According to DFT-r2SCAN, Ca3TeO6 in R-3, #148 has a calculated density of 4.06 g/cm^3, an energy relative to the most stable decomposition products of -75 meV atom⁻¹ and a cohesive energy (E_coh) of 5.18 eV per atom. According to DFT-r2SCAN, CaYNiSi2 in C2/m has a calculated density of 4.12 g/cm^3, an energy relative to the most stable decomposition products of 89 meV atom⁻¹, a cohesive energy (E_coh) of 4.73 eV per atom and a total density of states (TDOS) at E_F of 0.46 per eV per atom. According to DFT-r2SCAN, SnIn4CoSr in P4/mmm, #123 (ISPIN = 1) has a calculated density of 7.24 g/cm^3, a cohesive energy (E_coh) of 2.97 eV per atom and a total density of states (TDOS) at E_F of 0.515 per eV per atom. At the r2SCAN+rVV10 level, Ga3Al5 in Im-3m shows a calculated density of 4.38 g/cm^3, an energy relative to the most stable decomposition products of 66 meV atom⁻¹, a cohesive energy (E_coh) of 3.41 eV per atom and a total density of states (TDOS) at E_F of 0.38 per eV per atom. At the r2SCAN+rVV10 level, Ni3Sr2NaN3 in Pmmm, #47 shows a calculated density of 4.77 g/cm^3, an energy relative to the most stable decomposition products of 34 meV atom⁻¹, a cohesive energy (E_coh) of 4.26 eV per atom and a total density of states (TDOS) at E_F of 0.37 per eV per atom. At the DFT-r2SCAN level, CuAl7As8 in F-43m shows a calculated density of 3.92 g/cm^3, an energy relative to the most stable decomposition products of 80 meV atom⁻¹, a cohesive energy (E_coh) of 3.72 eV per atom and a total density of states (TDOS) at E_F of 0.34 per eV per atom. At the r2SCAN+rVV10 level, MgSb2O6 in P-31m, #162 shows a calculated density of 5.82 g/cm^3 and a cohesive energy (E_coh) of 4.67 eV per atom. In experiments on MgSb2O6 (bystromite, P42/mnm), the density is 5.7 g/cm³ (natural mineral). According to DFT-r2SCAN, CrTh2N3 in Immm has a calculated density of 10.55 g/cm^3, an energy relative to the most stable decomposition products of -83 meV atom⁻¹, a cohesive energy (E_coh) of 6.57 eV per atom and a total density of states (TDOS) at E_F of 0.12 per eV per atom. Measurements on CrTh2N3 (Immm) find a density of 10.623 g/cm³ (U2CrN3 type, X-ray density). At the DFT-r2SCAN level, BaSi2O5 in Pmn21 (no spin) shows a calculated density of 3.75 g/cm^3 and a cohesive energy (E_coh) of 6.37 eV per atom. Experimentally, BaSi2O5 (phase not stated) has a density of 3.7 g/cm³ (orthorhombic). At the r2SCAN+U level, Ga2Ni2Mg3O8 in C2/m, #12 shows a calculated density of 5.24 g/cm^3. According to DFT-r2SCAN, Al3InO3N2 in P6_3mc, #186 has a calculated density of 4.71 g/cm^3, an energy relative to the most stable decomposition products of 107 meV atom⁻¹ and a cohesive energy (E_coh) of 5.59 eV per atom. According to DFT-r2SCAN, Mn3SiN4 in P-43m, #215 has a calculated density of 4.79 g/cm^3, an energy relative to the most stable decomposition products of 99 meV atom⁻¹, a cohesive energy (E_coh) of 4.90 eV per atom and a total density of states (TDOS) at E_F of 0.19 per eV per atom. At the r2SCAN+rVV10 level, MoLiCl4 in P2/c, #13 shows a calculated density of 3.15 g/cm^3, an energy relative to the most stable decomposition products of 10 meV atom⁻¹ and a cohesive energy (E_coh) of 3.69 eV per atom. According to DFT-r2SCAN, BaB2S4 in I422, #97 has a calculated density of 3.16 g/cm^3, an energy relative to the most stable decomposition products of 31 meV atom⁻¹ and a cohesive energy (E_coh) of 4.87 eV per atom. According to DFT-r2SCAN, InCdPt in F-43m, #216 has a calculated density of 10.76 g/cm^3, an energy relative to the most stable decomposition products of 25 meV atom⁻¹, a cohesive energy (E_coh) of 3.51 eV per atom and a total density of states (TDOS) at E_F of 0.40 per eV per atom. According to r2SCAN+rVV10, AlBaGeH in P3m1, #156 has a calculated density of 4.65 g/cm^3, an energy relative to the most stable decomposition products of -94 meV atom⁻¹ and a cohesive energy (E_coh) of 3.75 eV per atom.